Task: estimate the DFT (r2SCAN) result for germanium oxide (Pna2₁, No. 33).
Answer: mean Bader basin volume (Ge) 7.9 Å³ and mean Bader basin volume (O) 18.7 Å³

Task: estimate the DFT (r2SCAN) result for RhPt₃Zn₄ (P4/mmm, No. 123).
Answer: absorption of a small sphere in water (400 to 700 nm) 18 μm²/μm³ and absorption of a small sphere in water (700 to 1350 nm) 5.6 μm²/μm³

Q: What does r2SCAN+U give for NiSbAsO₆ (P3̄1c, No. 163)?
A: The volume is 10.6 Å³/atom.

Q: What does r2SCAN + SOC give for SrGaGeH (P3m1, No. 156) (remark: The undoped crystal's own electrons and holes change the coefficient by 10 μV/K or more up to 10¹⁸ per cm³ at 900 K, and the second set's often at heavier doping and lower temperature too. Those values hang on the gap, and on giving electrons and holes the same relaxation time. r2SCAN usually makes a gap too narrow. HSE06 gives these bands a gap of 0.97 eV)?
A: The undoped conductivity over relaxation time (600 K) is 0.0037 ×10¹⁸ per Ω m s and the undoped conductivity over relaxation time (900 K) is 0.094 ×10¹⁸ per Ω m s.